## hexagonal Rh12 Sn7 Sr2 (P-6, no. 174)
r2SCAN meta-GGA results
unit cell volume: 389.8 Å³
number of formula units Z: 1

## tetragonal Ca1 Hg1 Sn1 Sr1 (P4/nmm, no. 129)
r2SCAN meta-GGA results
unit cell volume (Z = 2): 240.5 Å³
volume per atom: 30.06 Å³